Calculated properties

According to PBEsol, MnAl5 (space group P-62m) has a cell volume V of 84.65 Å³ and a number of formula units Z of 1.
According to r2SCAN+U, hexagonal delafossite copper scandium oxide has a unit-cell volume of 102.0 Å³, a number of atoms in the cell of 8 and a volume per atom of 12.75 Å³.
According to PET-MAD-S 1.6 (machine-learned potential), Ti4RuPtSi4 (space group C2/m) has a cell volume V (20 atoms) of 295.4 Å³ and a volume per atom of 14.77 Å³.
According to r2SCAN+rVV10, PbCd2SeTe2 (space group P3m1) has a conventional cell volume (Z = 1) of 167.2 Å³.
At the r2SCANh level, InGa7Al24N32 (space group Cm) shows a unit cell volume (128 atoms) of 1368 Å³.
At the PET-OMat-S (machine-learned potential) level, silver gallium ditelluride (space group I-42d) shows a cell volume of 507.5 Å³ and a number of atoms in the cell of 16.
According to PW91, rock-salt indium mononitride has a cell volume V (8 atoms) of 103.7 Å³ and a volume per atom of 12.96 Å³.
According to PBEsol, LaScAl2O6 (space group I-42m) has a volume of the conventional unit cell (Z = 2) of 202.1 Å³ and a volume per atom of 10.11 Å³.
At the SevenNet-l3i5 (machine-learned potential) level, CdHfN2 (space group R-3m) shows a unit cell volume (hexagonal axes, Z = 3) of 153.2 Å³.
According to r2SCAN+D4, anti-ReO3 tricopper nitride has a unit-cell volume (4 atoms) of 53.76 Å³.
According to LDA, L21 TiRu2Al has a unit-cell volume (Z = 4) of 213.8 Å³ and a volume per atom of 13.36 Å³.
According to r2SCAN, Ba2Cu3O5 (space group Cmmm) has a unit cell volume of 298.8 Å³ and a number of formula units Z of 2.